| crystal | space group | theory | remark | result |
|---|---|---|---|---|
| orthorhombic InMgSc<sub>2</sub> | Cmcm, no. 63 | r²SCAN | - | C<sub>44</sub> 13.9 GPa; C<sub>55</sub> 65.1 GPa; C<sub>66</sub> 59.3 GPa |
| monoclinic ordered VW<sub>1.5</sub>Mo<sub>0.5</sub> | C2/m, no. 12 | r²SCAN | - | C<sub>46</sub> -1.4 GPa |
| Bi2(SeO3)3 | P21/c | r²SCAN | - | C<sub>11</sub> 101 GPa; C<sub>12</sub> 12.0 GPa; C<sub>13</sub> 9.2 GPa; C<sub>22</sub> 47.5 GPa; C<sub>23</sub> 14.5 GPa; C<sub>33</sub> 52.6 GPa |
| Nb5Cr | Cmmm | r²SCAN | - | C<sub>11</sub> 220 GPa; C<sub>12</sub> 139 GPa; C<sub>13</sub> 104 GPa; C<sub>22</sub> 227 GPa; C<sub>23</sub> 97.7 GPa; C<sub>33</sub> 230 GPa |
| monoclinic O<sub>6</sub>ScSr<sub>2</sub>Zr | P2<sub>1</sub>/c, no. 14 | r²SCAN | - | C<sub>46</sub> -1.4 GPa |
| triclinic Mg<sub>2</sub>MnO<sub>6</sub>Sb | P1, no. 1 | r2SCAN+U | - | C<sub>45</sub> -3.6 GPa; C<sub>46</sub> -4.7 GPa; C<sub>56</sub> -1.9 GPa |
| rhombohedral F<sub>6</sub>MnNi | R-3, no. 148 | r2SCAN+U | - | C<sub>11</sub> 79.7 GPa; C<sub>12</sub> -8.5 GPa; C<sub>13</sub> 35.9 GPa; C<sub>33</sub> 117 GPa; C<sub>44</sub> 60.7 GPa; C<sub>14</sub> -26.2 GPa |
| christelite (Cu<sub>2</sub>Zn<sub>3</sub>(SO<sub>4</sub>)<sub>2</sub>(OH)<sub>6</sub>·4H<sub>2</sub>O) | - | r²SCAN | - | C<sub>44</sub> 13.9 GPa; C<sub>55</sub> 12.4 GPa; C<sub>66</sub> 25.5 GPa; C<sub>14</sub> -1.6 GPa; C<sub>15</sub> -7.7 GPa; C<sub>16</sub> 2.7 GPa |
| ScNi4Si2 | P42/mnm | r²SCAN | - | C<sub>11</sub> 227 GPa; C<sub>12</sub> 135 GPa; C<sub>13</sub> 162 GPa; C<sub>33</sub> 262 GPa; C<sub>44</sub> 101 GPa; C<sub>66</sub> 101 GPa |
| monoclinic As<sub>2</sub>BaGeO<sub>8</sub> | C2/m, no. 12 | r²SCAN | - | C<sub>11</sub> 106 GPa; C<sub>12</sub> 56.7 GPa; C<sub>13</sub> 27.3 GPa; C<sub>22</sub> 229 GPa; C<sub>23</sub> 44.6 GPa; C<sub>33</sub> 118 GPa |
| monoclinic B<sub>4</sub>Ba<sub>5</sub>F<sub>2</sub>O<sub>10</sub> | C2/c, no. 15 | r²SCAN | - | C<sub>44</sub> 27.7 GPa; C<sub>55</sub> 32.1 GPa; C<sub>66</sub> 22.1 GPa; C<sub>15</sub> 1.6 GPa; C<sub>25</sub> 0.2 GPa; C<sub>35</sub> 7.2 GPa |
| triclinic CuF<sub>8</sub>Sr<sub>2</sub> | P-1, no. 2 | r²SCAN | - | C<sub>11</sub> 68.0 GPa; C<sub>12</sub> 48.6 GPa; C<sub>13</sub> 36.8 GPa; C<sub>22</sub> 45.1 GPa; C<sub>23</sub> 29.1 GPa; C<sub>33</sub> 74.1 GPa |
| rhombohedral CdSeTeZn | R3m, no. 160 | r2SCAN+rVV10 | - | C<sub>11</sub> 74.5 GPa; C<sub>12</sub> 34.8 GPa; C<sub>13</sub> 35.1 GPa; C<sub>33</sub> 95.6 GPa; C<sub>44</sub> 16.0 GPa; C<sub>14</sub> -6.7 GPa |
| orthorhombic CuHf<sub>3</sub>Rh<sub>4</sub> | Pmmm, no. 47 | r²SCAN | - | C<sub>44</sub> 97.5 GPa; C<sub>55</sub> 78.8 GPa; C<sub>66</sub> 89.1 GPa |
| monoclinic double perovskite NbO<sub>6</sub>ScSr<sub>2</sub> | - | r²SCAN | - | C<sub>44</sub> 95.3 GPa; C<sub>55</sub> 92.5 GPa; C<sub>66</sub> 82.6 GPa; C<sub>15</sub> -1.3 GPa; C<sub>25</sub> 1.3 GPa; C<sub>35</sub> -1.0 GPa |
| Mg2CoGe2 | C2/m | r²SCAN | - | C<sub>44</sub> 22.4 GPa; C<sub>55</sub> 62.0 GPa; C<sub>66</sub> 38.6 GPa; C<sub>15</sub> 5.8 GPa; C<sub>25</sub> 10.9 GPa; C<sub>35</sub> -0.9 GPa |
| tetragonal AlCrP | I4mm, no. 107 | r²SCAN | - | C<sub>11</sub> 396 GPa; C<sub>12</sub> 72.5 GPa; C<sub>13</sub> 93.6 GPa; C<sub>33</sub> 235 GPa; C<sub>44</sub> 177 GPa; C<sub>66</sub> 171 GPa |
| tetragonal As<sub>2</sub>F<sub>12</sub>Mn | I-42d, no. 122 | r2SCAN+U and HSE06 | - | C<sub>11</sub> 39.7 GPa; C<sub>12</sub> 8.6 GPa; C<sub>13</sub> 9.2 GPa; C<sub>33</sub> 44.7 GPa; C<sub>44</sub> 8.1 GPa; C<sub>66</sub> 0.8 GPa |
| tetragonal NbO<sub>5</sub>P | P4/n, no. 85 | r²SCAN | - | C<sub>16</sub> 1.7 GPa |
| monoclinic PtS<sub>6</sub>V<sub>2</sub> | C2/m, no. 12 | r2SCAN+rVV10 | - | C<sub>44</sub> 29.4 GPa; C<sub>55</sub> 19.6 GPa; C<sub>66</sub> 13.5 GPa; C<sub>15</sub> 3.8 GPa; C<sub>25</sub> 4.8 GPa; C<sub>35</sub> 23.9 GPa |
| orthorhombic MgO<sub>3</sub>Te | Pnma, no. 62 | r²SCAN | - | C<sub>44</sub> 90.5 GPa; C<sub>55</sub> 54.0 GPa; C<sub>66</sub> 67.9 GPa |
| monoclinic AsCs<sub>3</sub>O<sub>3</sub>S | P2<sub>1</sub>/m, no. 11 | r2SCAN+rVV10 | - | C<sub>44</sub> 14.1 GPa; C<sub>55</sub> 14.0 GPa; C<sub>66</sub> 12.1 GPa; C<sub>15</sub> 1.4 GPa; C<sub>25</sub> 2.5 GPa; C<sub>35</sub> -1.5 GPa |
| monoclinic CuNiSe<sub>4</sub> | C2/m, no. 12 | r²SCAN | elastically unstable | C<sub>46</sub> -2.7 GPa |
| tetragonal CrMnP<sub>2</sub>Sr | I-4m2, no. 119 | r²SCAN | - | C<sub>11</sub> 139 GPa; C<sub>12</sub> 15.1 GPa; C<sub>13</sub> 38.8 GPa; C<sub>33</sub> 76.5 GPa; C<sub>44</sub> 29.3 GPa; C<sub>66</sub> 41.8 GPa |